Computed values

Compound  Theory  Remark  Allen–Feldman thermal conductivity κAF at 300 K [W/m·K]  Thermal diffusivity α at 300 K [mm²/s]
amorphous La-Nb-Hf-Bi-O (cation ratio La:Nb:Hf:Bi = 50:19:17:14)  r2SCAN+rVV10  a learned potential made the glass; this method failed its lab check; its conductivities tend to be low  0.687  0.315